Computed values

r²SCAN predicts that TlTi<sub>5</sub>Se<sub>8</sub> (space group C2/m) has a magnetic moment of 0.3 μB per atom.
r2SCAN+U gives Cs2NiCo3F12 (space group C2/m) a magnetic moment of 0.2 μB per atom.